Calculated properties

Within r2SCAN, the O 1s core level of Ag$_2$NiO$_2$ (space group R-3m, #166) (reference: IrO2, in space group 136) is found to have a BE relative to E$_F$ of 528.23 eV, a core-level binding energy shift of -1.77 eV, an initial-state BE shift of -1.34 eV and a relaxation contribution to the binding energy shift of -0.44 eV.
The As 3d core level of Sc$_5$AsSe$_4$ (space group Immm, #71) (reference: arsenic, in space group 166) was studied in r2SCAN, where its BE relative to E$_F$ equals 40.62 eV, its core-level binding energy shift equals -1.08 eV, its initial-state BE shift equals -1.18 eV and its relaxation contribution to the binding energy shift equals 0.10 eV.
Within r2SCAN, the Al 2p core level of MoAl5 (space group P6322) (reference: aluminium, in space group 225) is found to have a BE relative to E$_F$ of 72.51 eV, a core-level binding energy shift of -0.19 eV, an initial-state BE shift of -0.43 eV and a relaxation contribution to the binding energy shift of 0.25 eV.
The Sn 3d core level of Ir$_5$Sn$_7$ (space group I4mm, #107) (reference: white tin, in space group 141) was studied in r2SCAN, where its BE relative to E$_F$ equals 485.07 eV, its core-level binding energy shift equals 0.17 eV, its initial-state BE shift equals -0.10 eV and its relaxation contribution to the binding energy shift equals 0.27 eV.